MACE-MPA-0 (machine-learned potential) gives Sr5N2Se2 (C2/m) a lowest zone-centre optic mode frequency (negative when imaginary) of 35.00 cm^-1.

MACE-MPA-0 (machine-learned potential) gives NbRu2Ni (P4/mmm, tetragonal) a lowest zone-centre optic mode frequency (negative when imaginary) of 111.9 cm^-1.

PET-MAD-S 1.6 (machine-learned potential) predicts that Cd2GeS4 (I-4, tetragonal) has a lowest zone-centre optic mode frequency (negative when imaginary) of 62.87 cm^-1.

DFT (PBEsol) gives GeC (R-3m, rhombohedral) (biaxially strained by -1.5% in the (0001) plane) a lowest zone-centre optic mode frequency (negative when imaginary) of 130.6 cm^-1, a mean κ_lat (T = 300 K) of 158.4 W m⁻¹ K⁻¹, a κph(300 K) perpendicular to the c axis of 171.3 W m⁻¹ K⁻¹, a phonon thermal conductivity along the c-axis at 300 K of 132.4 W m⁻¹ K⁻¹ and a κl,avg (300 K, no isotope scattering) of 238.4 W m⁻¹ K⁻¹.

r2SCAN meta-GGA predicts that spinel CdIn2O4 (Fd-3m, cubic) (biaxially strained by +2% in the (110) plane) has a lowest zone-centre optic mode frequency (negative when imaginary) of 82.25 cm^-1, a direction-averaged optical dielectric constant of 4.458 and a static refractive index n(0) averaged over directions of 2.111.

rev-vdW-DF2 predicts that GaBNAs (P-6m2, hexagonal) has a lowest zone-centre optic mode frequency (negative when imaginary) of 26.64 cm^-1.

r2SCAN meta-GGA gives PbZn4Te3Se2 (C2/m, monoclinic) a lowest zone-centre optic mode frequency (negative when imaginary) of -77.98 cm^-1.

SG4 predicts that In5GaP4Sb2 (C222, orthorhombic) has a lowest zone-centre optic mode frequency (negative when imaginary) of 39.08 cm^-1.

DFT (PBEsol) predicts that SrZrSi2O7 (C2, monoclinic) ((001)-plane biaxial strain: +2%, cell clamped out of plane) has a lowest zone-centre optic mode frequency (negative when imaginary) of 42.96 cm^-1, a direction-averaged optical dielectric constant of 3.429 and a static refractive index n(0) averaged over directions of 1.852.

rVV10 predicts that WO2Cl2 (Pmc2_1, orthorhombic) (biaxially strained by -2% in the (100) plane) has a lowest zone-centre optic mode frequency (negative when imaginary) of 32.62 cm^-1.

MACE-MPA-0 (machine-learned potential) predicts that InGaY4Sb6 (Cm) has a lowest zone-centre optic mode frequency (negative when imaginary) of 35.84 cm^-1.

CAM-B3LYP+SOC gives In2Ti2O7 (C2/m, monoclinic) (biaxially strained by -1% in the (001) plane) a lowest zone-centre optic mode frequency (negative when imaginary) of 112.8 cm^-1.

PET-OMAD-S (machine-learned potential) gives Mg2Cd3Se5 (R-3m, rhombohedral) a lowest zone-centre optic mode frequency (negative when imaginary) of 42.29 cm^-1.

r2SCAN+D3(BJ) gives 3R-InSe (at a pressure of 3 GPa) a lowest zone-centre optic mode frequency (negative when imaginary) of 42.74 cm^-1.

vdW-DF2 gives AuF2 (Cmce, orthorhombic) (uniaxially strained by +2% along [001], zero transverse strain) a lowest zone-centre optic mode frequency (negative when imaginary) of 75.32 cm^-1.

r2SCAN+D3(BJ) predicts that Zr2SSeTe2 (P3m1, trigonal) (-0.8% axial strain in the [11-20] direction) has a lowest zone-centre optic mode frequency (negative when imaginary) of 20.31 cm^-1.

rVV10 predicts that PtAlF6 (C2/m, monoclinic) has a lowest zone-centre optic mode frequency (negative when imaginary) of 79.58 cm^-1.

r2SCAN meta-GGA gives Au2Cu3 (I4/mmm, tetragonal) a lowest zone-centre optic mode frequency (negative when imaginary) of 78.90 cm^-1.

DFT (PBEsol) predicts that TaTiNb4Si4 (P4/m, tetragonal) (biaxially strained by +0.5% in the (001) plane) has a lowest zone-centre optic mode frequency (negative when imaginary) of 112.3 cm^-1.

r2SCAN meta-GGA gives CaPtLi2 (P4/mmm) a lowest zone-centre optic mode frequency (negative when imaginary) of -61.68 cm^-1.

r2SCAN+D3(BJ) gives PN2F5 (Immm, orthorhombic) a lowest zone-centre optic mode frequency (negative when imaginary) of -395.2 cm^-1.

r2SCAN meta-GGA gives CoAg3C6P6 (P-31m) a lowest zone-centre optic mode frequency (negative when imaginary) of -49.80 cm^-1, a direction-averaged optical dielectric constant of 6.258 and a static refractive index n(0) averaged over directions of 2.502.

r2SCAN meta-GGA gives PbSi4C (Imm2) (-2.4% uniaxial strain along [010]) a lowest zone-centre optic mode frequency (negative when imaginary) of 72.93 cm^-1.

rVV10 gives Sn2TiS2Se4 (P-3m1, trigonal) ((0001)-plane biaxial strain: +3%, cell clamped out of plane) a lowest zone-centre optic mode frequency (negative when imaginary) of -165.8 cm^-1.